Simulation summary

crystal; space group; theory; result
LiIn2TiCl6; P-1; r2SCAN+U; "average atomic basin volume of lithium from Bader analysis 3.8 Å3; average atomic basin volume of indium from Bader analysis 29.4 Å3; average atomic basin volume of titanium from Bader analysis 9.5 Å3; average atomic basin volume of chlorine from Bader analysis 28.9 Å3"
KCuSnCl6; P-31c; r2SCAN+rVV10; "average atomic basin volume of potassium from Bader analysis 21.6 Å3; average atomic basin volume of copper from Bader analysis 12.1 Å3; average atomic basin volume of tin from Bader analysis 12.8 Å3; average atomic basin volume of chlorine from Bader analysis 31.7 Å3"
EuSc(BO3)2; R-3; r²SCAN; "average atomic basin volume of europium from Bader analysis 15.3 Å3; average atomic basin volume of scandium from Bader analysis 8.3 Å3; average atomic basin volume of boron from Bader analysis 1.6 Å3; average atomic basin volume of oxygen from Bader analysis 14.3 Å3"
Ti2NiGa; P4/mmm; r²SCAN; "average atomic basin volume of titanium from Bader analysis 11.0 Å3; average atomic basin volume of nickel from Bader analysis 16.6 Å3; average atomic basin volume of gallium from Bader analysis 19.1 Å3"
Hf4InC2Te; P-6m2; r²SCAN; "average atomic basin volume of hafnium from Bader analysis 13.8 Å3; average atomic basin volume of indium from Bader analysis 28.9 Å3; average atomic basin volume of carbon from Bader analysis 14.9 Å3; average atomic basin volume of tellurium from Bader analysis 26.8 Å3"
Na3FeF6; P21/c; r2SCAN+U; "average atomic basin volume of sodium from Bader analysis 8.1 Å3; average atomic basin volume of iron from Bader analysis 7.2 Å3; average atomic basin volume of fluorine from Bader analysis 15.3 Å3"
LiUVO6; P-1; r²SCAN; "average atomic basin volume of lithium from Bader analysis 3.4 Å3; average atomic basin volume of uranium from Bader analysis 15.0 Å3; average atomic basin volume of vanadium from Bader analysis 7.6 Å3; average atomic basin volume of oxygen from Bader analysis 17.9 Å3"
TiICl2; P-1; r2SCAN+U+rVV10; "average atomic basin volume of titanium from Bader analysis 10.2 Å3; average atomic basin volume of iodine from Bader analysis 44.9 Å3; average atomic basin volume of chlorine from Bader analysis 30.4 Å3"
UIBr6; C2/m; r2SCAN+rVV10; "average atomic basin volume of uranium from Bader analysis 18.8 Å3; average atomic basin volume of iodine from Bader analysis 46.5 Å3; average atomic basin volume of bromine from Bader analysis 37.7 Å3"
Ba6BiSb2As; P2_1/c; r2SCAN+rVV10; "average atomic basin volume of barium from Bader analysis 34.9 Å3; average atomic basin volume of bismuth from Bader analysis 64.5 Å3; average atomic basin volume of antimony from Bader analysis 68.5 Å3; average atomic basin volume of arsenic from Bader analysis 49.7 Å3"
InVBr4; C2/m; r2SCAN+U+rVV10; "average atomic basin volume of indium from Bader analysis 21.6 Å3; average atomic basin volume of vanadium from Bader analysis 12.1 Å3; average atomic basin volume of bromine from Bader analysis 34.3 Å3"
RbNaRuO4; P2_1/m; r²SCAN; "average atomic basin volume of rubidium from Bader analysis 26.9 Å3; average atomic basin volume of sodium from Bader analysis 9.0 Å3; average atomic basin volume of ruthenium from Bader analysis 12.4 Å3; average atomic basin volume of oxygen from Bader analysis 18.9 Å3"
Ti6FeIn2; Amm2; r²SCAN; "average atomic basin volume of titanium from Bader analysis 13.7 Å3; average atomic basin volume of iron from Bader analysis 21.2 Å3; average atomic basin volume of indium from Bader analysis 28.0 Å3"
Zr3Bi2Te; Cmcm; r²SCAN; "average atomic basin volume of zirconium from Bader analysis 18.2 Å3; average atomic basin volume of bismuth from Bader analysis 31.0 Å3; average atomic basin volume of tellurium from Bader analysis 32.0 Å3"
SrZr(AsO4)2; P-3m1; r²SCAN; "average atomic basin volume of strontium from Bader analysis 17.8 Å3; average atomic basin volume of zirconium from Bader analysis 10.1 Å3; average atomic basin volume of arsenic from Bader analysis 7.5 Å3; average atomic basin volume of oxygen from Bader analysis 16.9 Å3"
KMnScTe3; Cmcm; r2SCAN+rVV10; "average atomic basin volume of potassium from Bader analysis 22.1 Å3; average atomic basin volume of manganese from Bader analysis 15.3 Å3; average atomic basin volume of scandium from Bader analysis 12.0 Å3; average atomic basin volume of tellurium from Bader analysis 45.0 Å3"
Co2PdGa3; P4/mmm; r²SCAN; "average atomic basin volume of cobalt from Bader analysis 12.1 Å3; average atomic basin volume of palladium from Bader analysis 16.4 Å3; average atomic basin volume of gallium from Bader analysis 11.7 Å3"
C11H9N3O4; P2_1/m; r2SCAN+rVV10; "average atomic basin volume of carbon from Bader analysis 8.8 Å3; average atomic basin volume of hydrogen from Bader analysis 4.6 Å3; average atomic basin volume of oxygen from Bader analysis 16.9 Å3; average atomic basin volume of nitrogen from Bader analysis 14.9 Å3"
Zr2Ti2GeSi; P4mm; r²SCAN; "average atomic basin volume of zirconium from Bader analysis 16.2 Å3; average atomic basin volume of titanium from Bader analysis 12.8 Å3; average atomic basin volume of germanium from Bader analysis 25.0 Å3; average atomic basin volume of silicon from Bader analysis 24.8 Å3"
TiSe5; Cmcm; r2SCAN+rVV10; "average atomic basin volume of titanium from Bader analysis 9.4 Å3; average atomic basin volume of selenium from Bader analysis 27.1 Å3"
Mn2(PO4)Cl; Pna2_1; r2SCAN+U; "average atomic basin volume of manganese from Bader analysis 11.3 Å3; average atomic basin volume of phosphorus from Bader analysis 2.8 Å3; average atomic basin volume of oxygen from Bader analysis 14.8 Å3; average atomic basin volume of chlorine from Bader analysis 29.0 Å3"
Y3Mn2Fe7; R-3m; r²SCAN; "average atomic basin volume of yttrium from Bader analysis 15.4 Å3; average atomic basin volume of manganese from Bader analysis 15.5 Å3; average atomic basin volume of iron from Bader analysis 17.0 Å3"
Ba2PdUO6; C2/m; r²SCAN; "average atomic basin volume of barium from Bader analysis 23.8 Å3; average atomic basin volume of palladium from Bader analysis 16.9 Å3; average atomic basin volume of uranium from Bader analysis 14.0 Å3; average atomic basin volume of oxygen from Bader analysis 13.9 Å3"
Mg3Au4Al2; C2/m; r²SCAN; "average atomic basin volume of magnesium from Bader analysis 6.0 Å3; average atomic basin volume of gold from Bader analysis 31.2 Å3; average atomic basin volume of aluminum from Bader analysis 8.7 Å3"